Computed values

SevenNet-0 (machine-learned potential) predicts that SnGeO2Te2 (Cmmm, #65) has a volume of the unit cell (12 atoms) of 257.0 Å³ and a volume per atom of 21.42 Å³.

OFR2 predicts that Cu4FeAl5 (P4/mmm, #123) has a volume of the unit cell of 124.7 Å³ and a number of formula units Z of 1.

SCAN+rVV10 gives AlBN2 (Cm, #8) a volume of the unit cell of 137.3 Å³, a number of formula units Z of 4 and a volume per atom of 8.582 Å³.

rVV10 predicts that rhodium monosilicide (P21/c, #14) has a volume of the unit cell of 110.6 Å³ and a number of formula units Z of 4.

PBEsol predicts that Y2Co2CPb2 (C2/m) has a volume of the unit cell of 263.2 Å³, a number of formula units Z of 2 and a volume per atom of 18.80 Å³.

r²SCAN predicts that V3W5 (Im-3m, #229) has a volume of the unit cell (16 atoms) of 237.2 Å³.

PBE gives BaCaTi2O6 (P4/mmm) a volume of the unit cell (10 atoms) of 123.6 Å³.

r²SCAN gives Hf6TaC4N3 (R3m, #160) a volume of the unit cell (hexagonal axes) of 502.8 Å³ and a number of formula units Z of 3.

r2SCAN+rVV10 gives Zr3Ge2 (P4/mbm, #127) a volume of the unit cell of 193.3 Å³, a number of formula units Z of 2 and a volume per atom of 19.33 Å³.

PET-MAD-S 1.6 (machine-learned potential) gives In3AlTe4 (Cmcm, #63) a volume of the unit cell (32 atoms) of 1056 Å³.

PBEsol gives NiAs-type chromium monoantimonide (P63/mmc, #194) a volume of the unit cell of 77.18 Å³ and a number of atoms in the cell of 4.

PBE gives Cs4RbCa2As3 (I4/mmm, #139) a volume of the unit cell of 797.5 Å³ and a number of atoms in the cell of 20.